Simulation summary

formula	symmetry	case	method	remark	result
Ca2Pt	Fm-3m	-	DFT-r2SCAN	-	elastic shear modulus 19.6 GPa; elastic modulus (E) 51.7 GPa; Poisson's ratio (μ) 0.32; crystallographic density Dx 5.48 g/cc; bulk modulus 47.2 GPa; AU 2.2
SrRh2Sn2	I4/mmm	-	DFT-HSE06	-	computed energy gap 0.0 eV
HfTiNi2Cu2In2	P-4m2	neutral Ti-on-Hf antisite, 32-atom cell	DFT-r2SCAN	-	mean outward relaxation of the nearest neighbours around the defect -0.045 angstrom; max. displacement of host atoms 0.050 angstrom
HgCd2S3	Cc	Cd(Hg), at the chemical potential limit most favorable to the defect	r²SCAN+rVV10 with HSE06 band edges	-	ΔEf(q = +2) with the Fermi energy at the VBM 0.89 eV; ΔEf(q = 0) with the Fermi energy at the VBM -0.09 eV
cinnabar mercuric telluride	-	holes	r²SCAN + spin-orbit coupling	The undoped crystal's own electrons and holes change the coefficient by 10 μV/K or more up to 10¹⁸ per cm³ at 600 K and up to 10¹⁹ at 900 K, and the second set's often at heavier doping and lower temperature too. Those values, of which some even have their sign reversed, hang on the gap, and on giving electrons and holes the same relaxation time. r2SCAN usually makes a gap too narrow. HSE06 gives these bands a gap of 0.89 eV	S (300 K, doping 1e+18 cm⁻³) 550 μV K⁻¹; S (300 K, doping 1e+19 cm⁻³) 352 μV K⁻¹; S (300 K, doping 1e+20 cm⁻³) 161 μV K⁻¹; S (300 K, doping 1e+21 cm⁻³) 48 μV K⁻¹
C6H7NS	P-1	-	r²SCAN+rVV10	-	electron DOS mass mde 5.7 m0; Nc at 300 K 3.4e+20 per cm³; spacing of the two lowest CBs 0.00 eV; effective mass of holes 23 m0; hole DOS effective mass 10 m0; effective density of states in the valence band at 300 K 8.1e+20 per cm³
Mg2Pd3Zn	P4/mmm	-	HSE12	-	computed energy gap 0.0 eV
orthorhombic cadmium orthostannate	-	-	DFT (LDA)	doubtful: it includes the strain energy of another functional's geometry	formation enthalpy -1.7 eV per atom
TiRuRhB	F-43m	-	PET-OMat-S (machine-learned potential)	without LO-TO splitting	maximum zone-center phonon frequency (no LO-TO splitting) 287 cm^-1
SnGeSTe	Pm	ε_[010] = -1.5%, uniaxial	DFT-PBEsol	-	computed Eg (direct) 0.691 eV
Sc7SiS5	Cmcm	neutral Sc vacancy, site 8f at 0 0.36 0.54, Sc-rich	DFT-r2SCAN	-	formation energy of the unrelaxed defect 1.50 eV; variation of the total magnetic moment 0.0 μB
Hf3Ti3CoAs2	P-62m	-	DFT-r2SCAN	-	maximum ρλ over the transport axes 39.7 ×10⁻¹⁶ Ω m²